{"formula": "As2 B1 Sb1", "sg": "P3̄m1", "xc": "rev-vdW-DF2", "cell volume [Å³]": 156.8, "number of formula units Z": 2}
{"formula": "Pd1 Ru1 Si4", "sg": "P4/mmm", "xc": "AM05", "cell volume (Z = 1) [Å³]": 91.12}